* NiB (I41/amd): PBEsol volume of the unit cell (Z = 8) 125.7 Å³
* In3Ga2PAs4 (Cm): SCAN+rVV10 volume of the unit cell 504.3 Å³, number of atoms in the cell 20
* Ta2Ti2CN3 (Pm): PBEsol volume of the unit cell (Z = 1) 82.34 Å³
* Ga₆Ca₅Te₂ (R-3m): r2SCAN volume of the unit cell (hexagonal axes, 39 atoms) 1000 Å³, volume per atom 25.64 Å³
* InAgRb₂Cl₆ (R-3): r2SCAN+rVV10 volume of the unit cell (hexagonal axes) 819.3 Å³, number of atoms in the cell 30
* CrFeRh (P-6m2): r2SCAN volume of the unit cell (Z = 1) 39.12 Å³
* Ni₄SrO₈ (C2/m): r2SCAN+U volume of the unit cell (26 atoms) 322.4 Å³
* AlIrMn₂ (Pm): r2SCAN volume of the unit cell (Z = 1) 56.12 Å³
* BeSiAsP (Cc): r2SCAN volume of the unit cell (16 atoms) 284.3 Å³
* TiMo2W3PtAl (P1): EAM (force field) volume of the unit cell 133.2 Å³, number of atoms in the cell 8
* ZrZn₂GeN₄ (Cc): r2SCAN volume of the unit cell 758.4 Å³, number of formula units Z 8
* Sc₄Si₃ (I-43d): SG4 volume of the unit cell 531.6 Å³, number of atoms in the cell 28
* W₂BiSmO₉ (Pnma): PBEsol volume of the unit cell (Z = 4) 729.0 Å³
* magnesium perchlorate (P2₁/c): r2SCAN+rVV10 volume of the unit cell (Z = 2) 274.1 Å³, volume per atom 12.46 Å³
* ScRbO₂ (R-3m): PET-MAD-S 1.6 (machine-learned potential) volume of the unit cell (hexagonal axes, 12 atoms) 176.4 Å³
* AgMoCl6 (R-3): r2SCAN+U+rVV10 volume of the unit cell (hexagonal axes, Z = 3) 548.2 Å³
* Ti2WMo2Mn6In (Immm): r2SCAN volume of the unit cell (Z = 2) 361.2 Å³, volume per atom 15.05 Å³
* RhTa (Pnma): PBEsol volume of the unit cell (Z = 8) 248.7 Å³, volume per atom 15.55 Å³
* CdHg2S3 (Cc): PBEsol volume of the unit cell (24 atoms) 603.3 Å³
* RhSr₂ (Fm-3m): N12 volume of the unit cell (12 atoms) 385.8 Å³
* Ag₂LuLaTe₄ (Cmm2): r2SCAN+rVV10 volume of the unit cell (Z = 2) 485.8 Å³
* rock-salt lanthanum phosphide: PBE+D4 volume of the unit cell 217.0 Å³, number of atoms in the cell 8
* Ag₂MgGd (Fm-3m): PBE volume of the unit cell (16 atoms) 353.4 Å³
* AuGeSe₃ (Pm): r2SCAN+rVV10 volume of the unit cell 263.5 Å³, number of atoms in the cell 10